Calculated properties

According to derived from the RPA on formation and cohesion (on PBEsol's orbitals), LiSi2N3 (Cmc21) has a ΔEf per N atom (RPA) of -2.43 eV.